Simulation summary

When RhRu3 [P63/mmc] is calculated with r²SCAN+SOC, the V/N is 14 Å³/atom.
We ran r²SCAN+rVV10 on HfFeAs₂ [No. 129] and found that its V/N is 16 Å³/atom.
We ran DFT-r2SCAN on MnAu₃ [No. 221] and found that its V/N is 17 Å³/atom.
We ran DFT-r2SCAN on Ta₃AlB₈ [No. 191] and found that its V/N is 9 Å³/atom.
When CBrN [No. 129] is calculated with rVV10, the V/N is 22 Å³/atom.
We ran MACE-MPA-0 (machine-learned potential) on InNiSn [No. 129] and found that its V/N is 20 Å³/atom.
When Ni2In3Bi [Fmm2] is calculated with BEEF-vdW, the V/N is 20 Å³/atom.
When Li₂₈Zr₁₇N₃₂ [No. 8] is calculated with DFT-r2SCAN, the V/N is 11 Å³/atom.